First-principles data

Crystal; Space group; Method; Result
LaThPb₆; P4/mmm; r2SCAN meta-GGA; "root-mean-square Fermi velocity 7.56 10⁵ m/s; plasma frequency along a 5.82 eV; plasma frequency along b 5.82 eV; plasma frequency along c 5.59 eV"
tetragonal tin monophosphide; -; r2SCAN meta-GGA; "root-mean-square Fermi velocity 13.90 10⁵ m/s; plasma frequency along a 8.85 eV; plasma frequency along b 8.85 eV; plasma frequency along c 2.88 eV"
AgIn; Pm3̄m; r2SCAN meta-GGA; "root-mean-square Fermi velocity 14.02 10⁵ m/s; plasma frequency along a 9.44 eV; plasma frequency along b 9.44 eV; plasma frequency along c 9.44 eV"
V₃Zn; Cmmm; r2SCAN meta-GGA; "root-mean-square Fermi velocity 3.55 10⁵ m/s; plasma frequency along a 5.37 eV; plasma frequency along b 5.01 eV; plasma frequency along c 3.33 eV"
SrHo2Te3; P-3m1; r2SCAN meta-GGA; "root-mean-square Fermi velocity 5.16 10⁵ m/s; ratio of the middle to the lowest plasma frequency 2.6"